formula & space group & method & estimated depth of Ce³⁺'s 5d level below the conduction band [eV] \\
\hline
Sr3SiO5 & P4/ncc & PBEsol, at the ground state's structure & 0.98 \\